a learned potential, harmonic, at constant volume, on a structure that the potential relaxed and DFT didn't predicts that SrAgAs in No. 194 (element: Sr) has a harmonic vibrational heat capacity at T = 298 K using a machine-learning force field (MLFF) of 72.6 J/(mol K).
PET-MAD, harmonic, at constant volume, on a structure that the potential relaxed and DFT didn't gives Ti6Nb7Mo3Cu2 in No. 99 a harmonic vibrational heat capacity at T = 298 K using a machine-learning force field (MLFF) of 427 J/(mol K).
a learned potential, harmonic, at constant volume, on a structure that the potential relaxed and DFT didn't predicts that NaBa3Nd2Zn12 in Imm2 has a harmonic vibrational heat capacity at T = 298 K using a machine-learning force field (MLFF) of 439 J/(mol K).
PET-MAD, harmonic, at constant volume, on a structure that the potential relaxed and DFT didn't predicts that Y2Pd6B in No. 123 has a harmonic vibrational heat capacity at T = 298 K using a machine-learning force field (MLFF) of 208.8 J/(mol K).
a learned potential, harmonic, at constant volume, on a structure that the potential relaxed and DFT didn't gives Cs3CuTiS4 in No. 13 a harmonic vibrational heat capacity at T = 298 K using a machine-learning force field (MLFF) of 208.8 J/(mol K).
PET-MAD, harmonic, at constant volume, on a structure that the potential relaxed and DFT didn't predicts that Tl5Zn2F13 in Cmmm has a harmonic vibrational heat capacity at T = 298 K using a machine-learning force field (MLFF) of 456 J/(mol K).
a learned potential, harmonic, at constant volume, on a structure that the potential relaxed and DFT didn't gives cadmium metaborate (CdB2O4) in No. 14 a harmonic vibrational heat capacity at T = 298 K using a machine-learning force field (MLFF) of 103.6 J/(mol K).
a learned potential, harmonic, at constant volume, on a structure that the potential relaxed and DFT didn't gives CaAlF5 in Pnma a harmonic vibrational heat capacity at T = 298 K using a machine-learning force field (MLFF) of 137.9 J/(mol K).
a learned potential, harmonic, at constant volume, on a structure that the potential relaxed and DFT didn't predicts that NaBiS2 in R-3m has a harmonic vibrational heat capacity at T = 298 K using a machine-learning force field (MLFF) of 94.8 J/(mol K).
PET-OMat, harmonic, at constant volume, on a structure that the potential relaxed and DFT didn't predicts that U3O6F in C2/m has a harmonic vibrational heat capacity at T = 298 K using a machine-learning force field (MLFF) of 211 J/(mol K).
PET-OMat, harmonic, at constant volume, on a structure that the potential relaxed and DFT didn't predicts that Ba2CoInO5 in No. 74 has a harmonic vibrational heat capacity at T = 298 K using a machine-learning force field (MLFF) of 193.5 J/(mol K).
PET-OMat, harmonic, at constant volume, on a structure that the potential relaxed and DFT didn't gives Na2NiIrH6 in No. 225 (element: H) a harmonic vibrational heat capacity at T = 298 K using a machine-learning force field (MLFF) of 140 J/(mol K).
a learned potential, harmonic, at constant volume, on a structure that the potential relaxed and DFT didn't gives Sc2NiIrH in P4/mmm (element: H) a harmonic vibrational heat capacity at T = 298 K using a machine-learning force field (MLFF) of 99.0 J/(mol K).
a learned potential, harmonic, at constant volume, on a structure that the potential relaxed and DFT didn't predicts that Ti2Ge2SbTe in P4mm has a harmonic vibrational heat capacity at T = 298 K using a machine-learning force field (MLFF) of 140.4 J/(mol K).
a learned potential, harmonic, at constant volume, on a structure that the potential relaxed and DFT didn't gives ScBO3 in R-3c a harmonic vibrational heat capacity at T = 298 K using a machine-learning force field (MLFF) of 76.5 J/(mol K).
a learned potential, harmonic, at constant volume, on a structure that the potential relaxed and DFT didn't gives Ca2PbIrO6 in No. 4 a harmonic vibrational heat capacity at T = 298 K using a machine-learning force field (MLFF) of 202 J/(mol K).
a learned potential, harmonic, at constant volume, on a structure that the potential relaxed and DFT didn't predicts that Ti3NiH in P42/mmc (element: H) has a harmonic vibrational heat capacity at T = 298 K using a machine-learning force field (MLFF) of 94.5 J/(mol K).
PET-OMat, harmonic, at constant volume, on a structure that the potential relaxed and DFT didn't predicts that Li7CuFe2O10 in No. 5 has a harmonic vibrational heat capacity at T = 298 K using a machine-learning force field (MLFF) of 394 J/(mol K).
a learned potential, harmonic, at constant volume, on a structure that the potential relaxed and DFT didn't gives CsMgH3 in No. 221 a harmonic vibrational heat capacity at T = 298 K using a machine-learning force field (MLFF) of 72.5 J/(mol K).
a learned potential, harmonic, at constant volume, on a structure that the potential relaxed and DFT didn't gives SrCu2 in No. 191 a harmonic vibrational heat capacity at T = 298 K using a machine-learning force field (MLFF) of 72.6 J/(mol K).
PET-MAD, harmonic, at constant volume, on a structure that the potential relaxed and DFT didn't predicts that KNa2PO4 in No. 121 (element: Na) has a harmonic vibrational heat capacity at T = 298 K using a machine-learning force field (MLFF) of 149.6 J/(mol K).
a learned potential, harmonic, at constant volume, on a structure that the potential relaxed and DFT didn't predicts that TlAl2TeBr5 in No. 6 has a harmonic vibrational heat capacity at T = 298 K using a machine-learning force field (MLFF) of 210.6 J/(mol K).
a learned potential, harmonic, at constant volume, on a structure that the potential relaxed and DFT didn't gives SrCdAsH in No. 156 a harmonic vibrational heat capacity at T = 298 K using a machine-learning force field (MLFF) of 79.6 J/(mol K).
a learned potential, harmonic, at constant volume, on a structure that the potential relaxed and DFT didn't gives LiPdCu4 in No. 65 a harmonic vibrational heat capacity at T = 298 K using a machine-learning force field (MLFF) of 136.8 J/(mol K).